Task: estimate the r²SCAN+rVV10 result for Bi$_{3}$SbS$_{6}$ [P2$_{1}$/m, monoclinic] (element: S, face: (0 1 0)).
Answer: surface sulfur vacancy formation energy 0.92 eV